r2SCAN+rVV10 gives glassy Ge–Te–Se (22 at.% Ge, 25 at.% Te and 53 at.% Se) (remark: a learned potential made the glass) a density d of 4.59 g/cm^3.

r2SCAN+rVV10 predicts that La2YHfAs4 (space group P2/m) has a ΔEf of -1.65 eV atom⁻¹.

r2SCAN shifted to the HSE06 gap gives La3ReO8 (space group Cmcm) a refractive index in the long-wavelength limit of 2.29, an ion-clamped dielectric constant of 5.25, a refractive index at a wavelength of 589 nm of 2.41, a birefringence Δn at long wavelengths of 0.031, a birefringence value (Δn) at λ = 589 nm of 0.047 and a Vd of 13.

r²SCAN gives RuZn5 (space group #71) a N(EF) of 0.31 per eV per atom.